InY4Se3 (I4/mmm, No. 139) by DFT-r2SCAN -> total spin moment per formula unit 0.00 μB
Gd2CaTe4 (C2/m, No. 12) by DFT-r2SCAN -> total spin moment per formula unit 0.00 μB
Au3Mn2Sb3 (P6_3cm, No. 185) by r2SCAN+rVV10 (remark: the magnetic order is undecided) -> total spin moment per formula unit 8.7 μB
V2MgO4 (I4_1/amd, No. 141) by DFT-r2SCAN -> total spin moment per formula unit 0.00 μB
Al6MoW (P-1, No. 2) by revTPSS (remark: another spin order may be lower) -> total spin moment per formula unit 0.99 μB
OsSe2 (Pa-3) by r2SCAN+rVV10 -> total spin moment per formula unit 0.00 μB
Hf2O5H2 (P2_1/m, No. 11) by DFT-HSE06 -> total spin moment per formula unit 0.00 μB
Y2C electride by revTPSS -> total spin moment per formula unit 0.31 μB
CdOs2ZrSc2 (P4/mmm, No. 123) by DFT-r2SCAN -> total spin moment per formula unit 0.00 μB
hexagonal FeGe (P6/mmm) by vdW-DF-cx (remark: other calculations of this phase find no net moment) -> total spin moment per formula unit 1.32 μB
NaCl-type CoN by DFT-r2SCAN -> total spin moment per formula unit 0.00 μB
Na4K2S3 (I4/mmm, No. 139) by DFT-r2SCAN -> total spin moment per formula unit 0.00 μB
HgCs2Se (Fm-3m, No. 225) by DFT-PBE -> total spin moment per formula unit 0.00 μB
Gd6S11 (Pm, No. 6) by DFT-PBE -> total spin moment per formula unit 0.00 μB
Pa3LiO8 (Pm-3m, No. 221) by DFT-HSE06 -> total spin moment per formula unit 0.00 μB
MoCrSm2O8 (I-4m2, No. 119) by DFT-PBEsol (remark: another spin order may be lower) -> total spin moment per formula unit 12.0 μB
GaHg5P2O (Pca2_1, No. 29) by r2SCAN+rVV10 -> total spin moment per formula unit 0.00 μB
In4SrNa15O9F11 (Pm, No. 6) by DFT-r2SCAN -> total spin moment per formula unit 0.00 μB
ZnNi15La47C (Cm, No. 8) by DFT-r2SCAN (remark: the magnetic order is undecided) -> total spin moment per formula unit 1.05 μB
Hf2UO6 (C2/m, No. 12) by DFT-r2SCAN (remark: another spin order may be lower) -> total spin moment per formula unit 2.00 μB
MoSi2P4 (P63/mmc) by DFT-r2SCAN -> total spin moment per formula unit 0.00 μB
hexagonal K3Bi (P63/mmc) by r2SCAN+rVV10 -> total spin moment per formula unit 0.00 μB
In3MnP4 (I-42m, No. 121) by DFT-r2SCAN -> total spin moment per formula unit 4.0 μB
Al5Mo3Ti2 (P2_1/m, No. 11) by DFT-r2SCAN -> total spin moment per formula unit 0.00 μB